At the DFT-r2SCAN level, CoSi2Sr (Cmcm, no. 63) shows a convex hull distance ΔE_hull of 44 meV atom⁻¹, a cohesive energy Ec of 4.43 eV/atom, a density of states at the Fermi level of 0.42 per eV per atom, an unrenormalized Sommerfeld coefficient γ0 of 4.00 mJ/(mol K²) and a density ρ of 4.64 g/cm3. At the DFT-r2SCAN level, AlNi4Ti3 (P4/mmm, no. 123) shows a convex hull distance ΔE_hull of 70 meV atom⁻¹, a cohesive energy Ec of 4.98 eV/atom, a density of states at the Fermi level of 1.01 per eV per atom, an unrenormalized Sommerfeld coefficient γ0 of 18.96 mJ/(mol K²) and a density ρ of 6.48 g/cm3.